Crystal; Symmetry; Functional; Result
Sc2IrAg; P4/mmm, tetragonal; OFR2; "unit cell volume 71.71 Å³; number of formula units Z 1; volume per atom 17.93 Å³"
CsSnClI2; Pmmm; revTPSS; "unit cell volume 214.2 Å³; number of formula units Z 1"